CrO6SbSn (P-31c, no. 163)
functional: r2SCAN+U
occupation n_3d per Cr atom: 4.1
DOS-weighted average of E − E_VBM over occupied Cr 3d states: -2.18 eV
occupation n_5s per Sn atom: 0.6
DOS-weighted average of E − E_VBM over occupied Sn 5s states: -7.67 eV
occupation n_5p per Sn atom: 0.9
DOS-weighted average of E − E_VBM over occupied Sn 5p states: -5.15 eV

AgIn5S4Se4 (P-42m, no. 111)
functional: r2SCAN+rVV10
occupation n_4d per Ag atom: 9.8
DOS-weighted average of E − E_VBM over occupied Ag 4d states: -3.04 eV
occupation n_5s per In atom: 1.0
DOS-weighted average of E − E_VBM over occupied In 5s states: -6.68 eV
occupation n_5p per In atom: 1.5
occupation n_4p per Se atom: 4.6

C12H10Cu3I3N6 (P-1)
functional: r2SCAN+rVV10
occupation n_1s per H atom: 0.6
DOS-weighted average of E − E_VBM over occupied H 1s states: -7.39 eV
occupation n_5p per I atom: 5.5
DOS-weighted average of E − E_VBM over occupied I 5p states: -2.64 eV

BaAuZn2Ga (Imm2)
functional: r2SCAN
occupation n_4s per Ga atom: 1.6
centre of gravity of the occupied Ga 4s states with respect to the Fermi energy: -6.18 eV
occupation n_4p per Ga atom: 3.1
centre of gravity of the occupied Ga 4p states with respect to the Fermi energy: -2.36 eV

Ba2ZnSn (P21/m)
functional: r2SCAN
occupation n_5p per Sn atom: 4.3
centre of gravity of the occupied Sn 5p states with respect to the Fermi energy: -1.38 eV

CrNi12In3 (P4/mmm)
functional: r2SCAN
occupation n_3d per Cr atom: 5.1
centre of gravity of the occupied Cr 3d states with respect to the Fermi energy: -2.52 eV
occupation n_3d per Ni atom: 8.9
centre of gravity of the occupied Ni 3d states with respect to the Fermi energy: -1.84 eV
occupation n_5s per In atom: 1.3
centre of gravity of the occupied In 5s states with respect to the Fermi energy: -6.73 eV

La2RhZn2 (C2/m, no. 12)
functional: r2SCAN
occupation n_5d per La atom: 2.4
centre of gravity of the occupied La 5d states with respect to the Fermi energy: -1.93 eV
occupation n_4f per La atom: 0.2
centre of gravity of the occupied La 4f states with respect to the Fermi energy: -1.71 eV
occupation n_4d per Rh atom: 8.5
centre of gravity of the occupied Rh 4d states with respect to the Fermi energy: -2.51 eV

Ca2Cl2Cu2EuO4 (I4/mmm, no. 139)
functional: r2SCAN+U
occupation n_5d per Eu atom: 1.1
centre of gravity of the occupied Eu 5d states with respect to the Fermi energy: -4.40 eV
occupation n_4f per Eu atom: 6.6
centre of gravity of the occupied Eu 4f states with respect to the Fermi energy: -0.98 eV
occupation n_3d per Cu atom: 9.4
centre of gravity of the occupied Cu 3d states with respect to the Fermi energy: -3.91 eV